DFT results

## Cs2HoLuS4 (P-3m1)
r2SCAN+rVV10 results
hole mass (in the ab plane): 0.73 m_e
hole mass (along c): 18 m_e